Computed values

Q: What does r²SCAN+U give for MnZr2TaO8 (C2/m)?
A: The molecular-field ordering temperature is 13 K and the Weiss temperature is 13 K.